First-principles data

cubic AgZnSc2 (Fm-3m) was studied in PET-OMat-S (machine-learned potential), where its cell volume V (Z = 4) equals 314.3 Å³ and its volume per atom equals 19.65 Å³.
cubic Sc3NCl3 (I4_132) was studied in r²SCAN, where its unit cell volume (56 atoms) equals 968.8 Å³.
hexagonal aluminum monosulfide (P6_3/mmc) was studied in HSE06+D3, where its cell volume (Z = 4) equals 167.1 Å³ and its volume per atom equals 20.89 Å³.
Within r2SCAN+rVV10, monoclinic SiS3 (C2) is found to have a unit cell volume of 4245 Å³ and a number of formula units Z of 40.
orthorhombic Al2NiPt (Pmn2_1) was studied in SevenNet-0 (machine-learned potential), where its cell volume V equals 112.0 Å³, its number of formula units Z equals 2 and its volume per atom equals 14.00 Å³.
Within MACE-MPA-0 (machine-learned potential), orthorhombic tridymite (SiO2) (C2221) is found to have a cell volume V of 379.2 Å³, a number of formula units Z of 8 and a volume per atom of 15.80 Å³.
Within SevenNet-0+D3(BJ) (machine-learned potential), cubic CSiO4 (F-43m) is found to have a volume of the conventional unit cell of 326.6 Å³ and a number of formula units Z of 4.
Within PBE, cubic V2NdBaO6 (Fm-3m) is found to have a unit cell volume (Z = 4) of 480.0 Å³ and a volume per atom of 12.00 Å³.
Within r2SCAN+rVV10, triclinic NiZnLa2S6 (P1) is found to have a unit cell volume of 1640 Å³ and a number of formula units Z of 8.
Within BLYP, marcasite-type ruthenium diantimonide (Pnnm) is found to have a unit cell volume of 140.0 Å³ and a number of atoms in the cell of 6.
Sn3Ge5Si4C4 (Cm) was studied in PBEsol, where its unit-cell volume equals 525.8 Å³ and its number of atoms in the cell equals 32.
Within PET-OMAD-S+D3(BJ) (machine-learned potential), rhombohedral TaLi3SSe3 (R3m) (remark: doubtful: it relaxed to a cell whose proportions differ from the given one's by over 8%) is found to have a unit cell volume (hexagonal axes) of 618.4 Å³ and a number of atoms in the cell of 24.
orthorhombic lithium manganese arsenate (Pnma) was studied in r²SCAN (remark: not the ground state), where its unit-cell volume equals 323.3 Å³ and its number of formula units Z equals 4.
Within PET-OMat-S (machine-learned potential), orthorhombic FeCe2Ge4 (Amm2) is found to have a unit cell volume (Z = 2) of 284.8 Å³.
HgCdSBr (Cmmm) was studied in MS2, where its volume of the unit cell equals 877.8 Å³ and its number of formula units Z equals 8.
Within r²SCAN, trigonal BaHfP2O8 (P-3) is found to have a volume of the unit cell of 174.0 Å³ and a number of atoms in the cell of 12.
Within HISS+SOC, rhombohedral Hf2AlNaO6 (R3) is found to have a cell volume (hexagonal axes) of 341.1 Å³ and a number of atoms in the cell of 30.
W2SSe3 (P3m1) was studied in GFN1-xTB (tight binding), where its conventional cell volume equals 109.9 Å³, its number of atoms in the cell equals 6 and its volume per atom equals 18.32 Å³.
monoclinic K2NaNbO6 (P2_1) was studied in r²SCAN, where its cell volume equals 311.0 Å³ and its number of atoms in the cell equals 20.
Within r2SCAN+rVV10, rhombohedral manganese phosphorus triselenide (R-3) is found to have a unit cell volume (hexagonal axes, Z = 6) of 701.7 Å³.
Within r2SCAN+rVV10, rhombohedral Al2Cu4Ni (R3m) is found to have a conventional cell volume (hexagonal axes, 21 atoms) of 254.6 Å³.
triclinic PdV3Sb3 (P-1) was studied in r2SCAN+rVV10, where its cell volume V (Z = 2) equals 268.1 Å³ and its volume per atom equals 19.15 Å³.
tetragonal AlRuTi2 (P4/mmm) was studied in r²SCAN, where its volume of the unit cell (4 atoms) equals 60.53 Å³.
Cs3CuSn4 (Pmmn) was studied in r²SCAN, where its unit cell volume (16 atoms) equals 687.7 Å³ and its volume per atom equals 42.98 Å³.
Within HSE06, MgScAlO4 (Imma) is found to have a conventional cell volume of 298.8 Å³ and a number of formula units Z of 4.
monoclinic barium bismuthate (C2/m) was studied in SevenNet-l3i5 (machine-learned potential), where its unit cell volume equals 344.7 Å³ and its number of formula units Z equals 4.
tetragonal MoNa2F5 (P4/mmm) was studied in LDA (remark: not the ground state), where its volume of the conventional unit cell equals 122.2 Å³ and its number of atoms in the cell equals 8.
cubic Pt4CdSc (F-43m) was studied in mBEEF, where its conventional cell volume equals 404.3 Å³ and its number of atoms in the cell equals 24.
O1-NiO2 (P-3m1) was studied in rev-vdW-DF2, where its cell volume (3 atoms) equals 29.52 Å³ and its volume per atom equals 9.840 Å³.
Within GFN1-xTB (tight binding), SiGe7 (P-4m2) is found to have a cell volume V of 192.4 Å³ and a number of formula units Z of 1.
Within PBEsol, Y2Sc2GaN5 (R3m) is found to have a cell volume (hexagonal axes) of 361.5 Å³ and a number of formula units Z of 3.
Within PBE+U, tetragonal V2SrRb2O7 (I4/mmm) is found to have a unit cell volume (24 atoms) of 338.2 Å³.